First-principles data

r²SCAN+U gives cubic Ba2NiTaO6 in Fm-3m a DOS at E_F of 0.17 per eV per atom.
r2SCAN meta-GGA gives orthorhombic Mg2HgZnSe4 in Pmm2 a density of 5.017 g/cm^3, an average nearest-neighbor distance of 2.527 angstrom, an a-axis length of 4.194 angstrom, a cell parameter along the b axis of 8.435 angstrom, a c-axis length of 5.899 angstrom and an average distance from Se to its 4 nearest neighbors of 2.571 angstrom.